Computed values

cubic La₃YO₆ (Ia3̄, #206)
functional: HSE06
total magnetic moment: 0.00 μB per formula unit

tetragonal NbNiSi₂ (P4/nmm, #129)
functional: PBEsol+SOC
total magnetic moment: 0.19 μB per formula unit

trigonal Cu₂Be₁₁Te₁₂ (P3m1, #156)
functional: r2SCAN
total magnetic moment: 0.00 μB per formula unit

AsTeBr (F-43m)
functional: r²SCAN+rVV10
total magnetic moment: 0.00 μB per formula unit

B2 YIn
functional: r2SCAN
total magnetic moment: 0.00 μB per formula unit

Ca2Pd3Be (R-3m)
functional: r2SCAN
total magnetic moment: 0.00 μB per formula unit

hexagonal Zr₂MnAl₃ (P6₃/mmc, #194)
functional: r2SCAN
total magnetic moment: 0.00 μB per formula unit

orthorhombic VRu₂ (Pnma, #62)
functional: r2SCAN
total magnetic moment: 0.00 μB per formula unit

hexagonal GaAlTe₂ (P6₃mc, #186)
functional: HSE06+D3
total magnetic moment: 0.00 μB per formula unit

tetragonal PdNi₂Zn (P4/mmm, #123)
functional: r2SCAN
remark: another spin order may be lower
total magnetic moment: 1.38 μB per formula unit

trigonal Cd₄Mn₂S₃Se₃ (P3m1, #156)
functional: PBE
remark: another spin order may be lower
total magnetic moment: 10.00 μB per formula unit

orthorhombic Ce₃NiPt₂Pb₂Sn (Amm2, #38)
functional: r2SCAN
total magnetic moment: 3.13 μB per formula unit

1T-silicon ditelluride
functional: r²SCAN+D4
total magnetic moment: 0.00 μB per formula unit

tetragonal Ir₂Co (I4/mmm, #139)
functional: HSE06
remark: other calculations of this phase find no net moment
total magnetic moment: 1.68 μB per formula unit

Y6SnSe4 (Cmcm)
functional: r²SCAN+rVV10
total magnetic moment: 0.91 μB per formula unit

monoclinic Ca₁₂Hf₅GeO₂₄ (P2/m, #10)
functional: r2SCAN
total magnetic moment: 0.00 μB per formula unit

Al5C3N (P63mc)
functional: r2SCAN
total magnetic moment: 0.00 μB per formula unit

orthorhombic CsTl₄Bi₂ (Cmmm, #65)
functional: r²SCAN+rVV10
total magnetic moment: 0.00 μB per formula unit

cubic Cs₃HoBr₆ (Fm3̄m, #225)
functional: r2SCAN
remark: another spin order may be lower
total magnetic moment: 4.04 μB per formula unit

orthorhombic TlCdF₃ (thallium cadmium trifluoride) (Pnma, #62)
functional: r²SCAN+rVV10
total magnetic moment: 0.00 μB per formula unit

MnFeSbO6 (P312)
functional: r²SCAN+U
total magnetic moment: 0.00 μB per formula unit

Cs2SrGeO4 (Pmn21)
functional: r2SCAN
total magnetic moment: 0.00 μB per formula unit

Ti2FeN (P63/mmc)
functional: PBEsol+SOC
total magnetic moment: 0.56 μB per formula unit

MgCuF4 (P21/c)
functional: HSE06
total magnetic moment: 1.00 μB per formula unit

rhombohedral BiScO₃ (bismuth scandium oxide) (R3c, #161)
functional: r2SCAN
total magnetic moment: 0.00 μB per formula unit

triclinic LiHgZn₂AlS₅ (P1, #1)
functional: r²SCAN+rVV10
total magnetic moment: 0.00 μB per formula unit

trigonal YBiSnO₆ (P3̄1c, #163)
functional: r²SCAN+rVV10
total magnetic moment: 0.00 μB per formula unit

CaAcHg2 (Fm-3m)
functional: r²SCAN+rVV10
total magnetic moment: 0.00 μB per formula unit

tetragonal LuMn₂₃Co₂₄ (I4/mmm, #139)
functional: r2SCAN
total magnetic moment: 94.05 μB per formula unit

trigonal Sc₄Zr₃Ge₂N₁₀ (P3̄m1, #164)
functional: r2SCAN
total magnetic moment: 0.00 μB per formula unit

tetragonal Sc₃CoPt₂ (P4/mmm, #123)
functional: rev-vdW-DF2
remark: another spin order may be lower
total magnetic moment: 0.52 μB per formula unit

tetragonal LuHfAs₂ (P4̄m2, #115)
functional: r2SCAN
total magnetic moment: 0.00 μB per formula unit